Computed values

## plutonium diselenide (PuSe2) (No. 129)
PET-OMat-S (machine-learned potential) results
conventional cell volume: 138.8 Å³
number of atoms in the cell: 6

## BiAcKCsTe4 (No. 10)
DFT-HSE06 results
conventional cell volume (8 atoms): 339.0 Å³